r2SCAN+rVV10 predicts that trigonal Bi5Au3Sb in #157 has an absorption cross section per unit volume of a small sphere in water from 400 to 700 nm of 7.7 μm²/μm³ and an absorption cross section per unit volume of a small sphere in water from 700 to 1350 nm of 1.6 μm²/μm³.

r2SCAN+U gives orthorhombic CoP3O9 in #19 an energy above the convex hull of 9 meV atom⁻¹ and a density of 3.28 g/cc.

SCAN+rVV10 predicts that rhombohedral LaNaTe2 in #166 has a mean atomic volume of 34.2 Å³ per atom.

r2SCAN gives orthorhombic In2ZnPdIr2Zr3 in #38 a mean atomic volume of 18.4 Å³ per atom.

PET-OMat-S (machine-learned potential) predicts that trigonal ZnCr8Nb3 in #156 has a lowest optical-branch frequency at the BZ center (negative for an imaginary mode) of 112.1 1/cm.

r2SCAN predicts that orthorhombic ZnPt2Ti3 in #51 has a mean atomic volume of 15.4 Å³ per atom.

r2SCAN gives ScMgPd4Ga2 in R-3m a mean Bader atomic volume of scandium of 9.8 Å3, a mean Bader atomic volume of magnesium of 5.3 Å3, a mean Bader atomic volume of palladium of 19.9 Å3 and a mean Bader atomic volume of gallium of 14.3 Å3.

r2SCAN predicts that cubic AgRbCs2F6 in #225 has a heat of formation of -2.35 eV per atom.

HSE06 gives cubic GaTi3N in #221 a mean atomic volume of 13.5 Å³ per atom.

r2SCAN predicts that tetragonal Ga3Au4MnCa2 in #115 has a Mn 3d orbital occupancy per atom of 5.4, a DOS-weighted average of E − EF over occupied Mn 3d states of -3.55 eV, an Au 5d orbital occupancy per atom of 9.6, a DOS-weighted average of E − EF over occupied Au 5d states of -5.21 eV, a Ga 4s orbital occupancy per atom of 1.5 and a DOS-weighted average of E − EF over occupied Ga 4s states of -6.56 eV.

optB86b-vdW gives Rb2PtCl2F4 in I4/mmm a net magnetic moment μ of 0.00 μB per atom.

r2SCAN+rVV10 gives Rb2BiNpS4 in P2/m a VB1–VB2 splitting in the spin channel of the VBM of 0.03 eV.

DD-RSH-CAM predicts that Al at the C position in orthorhombic Si2CN4 in #41 has an E_ZPL (electron capture, initial charge 0) of 4.32 eV, a reorganisation energy λ for electron capture by a centre of charge 0 of 1.39 eV, a mean phonon energy Eph for capture of an electron by the 0 charge state of 78 meV, a classical barrier for nonradiative electron capture in the 0 charge state of 1.55 eV, an emission peak energy for radiative electron capture in charge state 0 of 2.93 eV and a PL band width W(300 K) for electron capture by the 0 state of 0.81 eV.

r2SCAN gives tetragonal V5La2Ba3O15 in #123 a density of 6.50 g/cc, an E_hull (compound itself excluded from the hull) of 16 meV atom⁻¹, a cohesive energy Ec of 6.32 eV per atom and a density of states at the Fermi level of 0.28 per eV per atom.

HSE06 gives NiSi2(111) contact to Si(111) in the type-B epitaxial orientation, with arsenic substituted for silicon at the interface (1.95×10¹⁴ atoms/cm²) (remark: an idealized interface; the same calculation in r2SCAN failed its lab check) an n-type Schottky barrier ΦBn of 0.16 eV and a hole Schottky barrier height of 0.99 eV.

r2SCAN+rVV10 predicts that the In2O3 (0001) (corundum type)/Ru (0001) interface has a metal–substrate distance of 2.31 Å.

r2SCAN+rVV10 gives cubic Pt (111) deposited on trigonal SrMg2As2 (0001) (remark: this method failed a lab check: work of separation) a W_sep of 2.22 J m⁻².

r2SCAN predicts that hexagonal Sn2GaZr6 in #189 has a worst-axis resistivity scaling figure of merit ρ0 × λ of 41.0 ×10⁻¹⁶ Ω m².

r2SCAN+rVV10 with HSE06 band edges predicts that the orthorhombic PtSi (101)/tetragonal Ga2Te5 (100) interface (remark: this method failed a lab check: a barrier's change between two metals on one substrate) has an Ec − EF at the interface of 1.29 eV and an EF − Ev at the interface of 0.20 eV.

r2SCAN predicts that BaPd in Pnma has a worst-axis resistivity scaling figure of merit ρ0 × λ of 162 ×10⁻¹⁶ Ω m².

phonons alone in r2SCAN, at 300 K predicts that orthorhombic Sc4As3Se in #65 has an electron mean free path λ at 300 K (r2SCAN, with any SOC correction) of 14.3 nm and a phonon contribution to the electrical resistivity at 300 K at the r2SCAN level, with any spin-orbit coupling (SOC) correction included of 16.50 uOhm cm.

r2SCAN gives triclinic RbF4 in #1 an electron effective mass mn* (density of states) of 14 m_0, an effective density of states at the conduction band edge at 300 K of 1.4e+21 cm^-3, an energy separation between the two lowest conduction bands of 0.07 eV, a mh* of 21 m_0, a mdh* of 29 m_0 and an effective density of states for holes at T = 300 K of 3.8e+21 cm^-3.

r2SCAN with HSE06 band edges predicts that Al at the Mg position in rhombohedral MgBa2C6O6N6 in #148 (in equilibrium with the host's decomposition products) (remark: further charges may be stable) has an E_f(q = +1, EF = E_VBM) of -1.53 eV.

r2SCAN gives TaNb2Mo2 in Cmcm a Fermi-level density of states g(EF) in the presence of SOC of 0.75 per eV per atom.